PBEsol run on HgBa2O2Cl2 (C2/m) finished: bulk modulus B_0 = 40 GPa
r²SCAN run on Fe3Sr2O3S2 (Pbam), at 300 K finished: cubic-to-harmonic force ratio in percent at classical thermal displacements = 20, percentage of the inverse lifetime of heat-carrying phonons due to four-phonon collisions = 23, Wigner coherence term as a percentage of total κ_L = 27
PET-OMat-S (machine-learned potential) run on vanadium gallium nitride (V2GaN) (R-3m) finished: lowest Γ-point phonon frequency excluding acoustic modes (imaginary reported as negative) = 117.7 cm⁻¹
r²SCAN run on Yb2CdGe2 (P4/mbm) finished: color coordinate L* = 71, CIE a* = 7, b* value = -3, C* = 8
LDA run on Ba2Sr2Pd intermetallic (P4/mmm) (remark: doubtful: the cell isn't fully relaxed) finished: computed VBM–CBM gap = 0.0 eV
BEEF-vdW run on C4H4N8 (P2_1/c), at 0.5 GPa finished: computed minimum vertical band gap = 2.500 eV
r²SCAN run on amorphous SiYTiScON (16.3 at.% Si, 15.9 at.% Y, 3.5 at.% Ti, 3.1 at.% Sc, 47.1 at.% O and 14.1 at.% N) (remark: a learned potential made the glass) finished: formation energy E_f = -2.913 eV atom⁻¹
r²SCAN run on MnCo3Ga4 intermetallic (P4/mmm), (110) surface finished: vacuum work function = 4.7 eV